Task: estimate the r2SCAN result for trigonal AlMnCrC (space group No. 164).
Answer: field gradient Vzz (Cr) -1.38 ×10²¹ V/m², field gradient's asymmetry (Cr) 0.00, quadrupole coupling size (Cr) 5.01 MHz, highest NQR line (Cr) 2.50 MHz, field gradient Vzz (Mn) 0.74 ×10²¹ V/m² and field gradient's asymmetry (Mn) 0.00

Q: What does r²SCAN+rVV10 give for monoclinic SnK2Te2S (space group No. 12)?
A: The field gradient Vzz (Sn) is -11.3 ×10²¹ V/m², the field gradient's asymmetry (Sn) is 0.86, the field gradient Vzz (S) is 15.1 ×10²¹ V/m², the field gradient's asymmetry (S) is 0.10, the quadrupole coupling size (S) is 25.3 MHz and the highest NQR line (S) is 12.7 MHz.

Q: What does r²SCAN+rVV10 give for monoclinic AlYBaS4 (space group No. 11)?
A: The field gradient Vzz (Ba) is -7.94 ×10²¹ V/m², the field gradient's asymmetry (Ba) is 0.16, the quadrupole coupling size (Ba) is 45.3 MHz, the highest NQR line (Ba) is 22.8 MHz, the field gradient Vzz (Y) is 6.91 ×10²¹ V/m² and the field gradient's asymmetry (Y) is 0.91.

Q: What does r2SCAN give for Ruddlesden-Popper SnBa2O4 (space group No. 139)?
A: The field gradient Vzz (Ba) is -5.06 ×10²¹ V/m², the field gradient's asymmetry (Ba) is 0.00, the quadrupole coupling size (Ba) is 28.9 MHz, the highest NQR line (Ba) is 14.4 MHz, the field gradient Vzz (Sn) is -9.76 ×10²¹ V/m² and the field gradient's asymmetry (Sn) is 0.00.

Q: What does r2SCAN give for orthorhombic CoFe2 (space group No. 63)?
A: The field gradient Vzz (Co) is 0.26 ×10²¹ V/m², the field gradient's asymmetry (Co) is 0.09, the quadrupole coupling size (Co) is 2.62 MHz and the highest NQR line (Co) is 0.561 MHz.

Q: What does r2SCAN give for hexagonal Al3Ni2Nd (space group No. 191)?
A: The field gradient Vzz (Al) is -1.83 ×10²¹ V/m², the field gradient's asymmetry (Al) is 0.57, the quadrupole coupling size (Al) is 6.48 MHz and the highest NQR line (Al) is 1.84 MHz.

Task: estimate the r2SCAN result for monoclinic TaTi3Sc2N6 (space group No. 12).
Answer: field gradient Vzz (Sc) -0.34 ×10²¹ V/m², field gradient's asymmetry (Sc) 0.63, quadrupole coupling size (Sc) 1.82 MHz, highest NQR line (Sc) 0.374 MHz, field gradient Vzz (Ta) 3.18 ×10²¹ V/m² and field gradient's asymmetry (Ta) 0.38

Task: estimate the r2SCAN result for orthorhombic Zn3LaP3 (space group No. 62).
Answer: field gradient Vzz (La) 6.51 ×10²¹ V/m², field gradient's asymmetry (La) 0.64, quadrupole coupling size (La) 32.4 MHz and highest NQR line (La) 6.65 MHz

Task: estimate the r²SCAN+rVV10 result for monoclinic GaLaSe2 (space group No. 11).
Answer: field gradient Vzz (La) 1.89 ×10²¹ V/m², field gradient's asymmetry (La) 0.24, quadrupole coupling size (La) 9.42 MHz, highest NQR line (La) 2.01 MHz, field gradient Vzz (Ga) -7.63 ×10²¹ V/m² and field gradient's asymmetry (Ga) 0.33

Task: estimate the r²SCAN+U result for triclinic MnMgB2O5 (space group No. 2).
Answer: field gradient Vzz (Mg) 0.92 ×10²¹ V/m², field gradient's asymmetry (Mg) 0.14, quadrupole coupling size (Mg) 4.43 MHz, highest NQR line (Mg) 1.32 MHz, field gradient Vzz (Mn) 2.46 ×10²¹ V/m² and field gradient's asymmetry (Mn) 0.16

Q: What does r2SCAN give for rhombohedral GaGdF6 (space group No. 148)?
A: The field gradient Vzz (Gd) is -1.87 ×10²¹ V/m², the field gradient's asymmetry (Gd) is 0.00, the quadrupole coupling size (Gd) is 57.5 MHz, the highest NQR line (Gd) is 28.7 MHz, the field gradient Vzz (Ga) is -0.32 ×10²¹ V/m² and the field gradient's asymmetry (Ga) is 0.00.

Task: estimate the r2SCAN result for Ta3Nb3Ru2 (space group Immm).
Answer: field gradient Vzz (Ru) -6.80 ×10²¹ V/m², field gradient's asymmetry (Ru) 0.01, quadrupole coupling size (Ru) 75.7 MHz and highest NQR line (Ru) 22.7 MHz